Computed values

Ca2Pt2Sr3 in C2/c, monoclinic | r2SCAN | DOS at EF 0.52 per eV per atom
Cd3ZnO4 in Pmn21 | r2SCAN+SOC (remark: The undoped crystal's own electrons and holes change the coefficient by 10 μV/K or more up to 10¹⁸ per cm³ at 300 K, up to 10¹⁹ at 600 K and up to 10²⁰ at 900 K, and the second set's often at heavier doping and lower temperature too. Those values, of which some even have their sign reversed, hang on the gap, and on giving electrons and holes the same relaxation time. r2SCAN usually makes a gap too narrow. HSE06 gives these bands a gap of 1.29 eV) | a-axis electrical conductivity per relaxation time σ/τ of the undoped material at 300 K 0.015 ×10¹⁸ per Ω m s | a-axis electrical conductivity per relaxation time σ/τ of the undoped material at 600 K 0.44 ×10¹⁸ per Ω m s | a-axis electrical conductivity per relaxation time σ/τ of the undoped material at 900 K 1.6 ×10¹⁸ per Ω m s | intrinsic b-axis conductivity normalised by the relaxation time τ at 300 K 0.014 ×10¹⁸ per Ω m s | intrinsic b-axis conductivity normalised by the relaxation time τ at 600 K 0.44 ×10¹⁸ per Ω m s | intrinsic b-axis conductivity normalised by the relaxation time τ at 900 K 1.6 ×10¹⁸ per Ω m s